Computed values

monoclinic AgMgP₂O₇ (#5) by r²SCAN and HSE06 (remark: signs depend on the cell's orientation) → piezoelectric charge constant (d34) 7.9 pC/N, piezoelectric charge constant (d36) 1.5 pC/N
trigonal Sr₂Zn₂O₂TeSe (#156) by r²SCAN (remark: signs depend on the cell's orientation) → piezoelectric charge constant (d15) -13.9 pC/N, piezoelectric charge constant (d22) 1.0 pC/N, piezoelectric charge constant (d31) -2.6 pC/N, piezoelectric charge constant (d33) 3.1 pC/N
Zn5TeSe4 (R3m) by r²SCAN (remark: signs depend on the cell's orientation) → piezoelectric charge constant (d15) 0.5 pC/N, piezoelectric charge constant (d22) 0.5 pC/N, piezoelectric charge constant (d31) 0.3 pC/N, piezoelectric charge constant (d33) -0.2 pC/N
orthorhombic LaY₇O₁₂ (#24) by r²SCAN (remark: signs depend on the cell's orientation) → piezoelectric charge constant (d14) 1.1 pC/N, piezoelectric charge constant (d25) 0.8 pC/N, piezoelectric charge constant (d36) 0.7 pC/N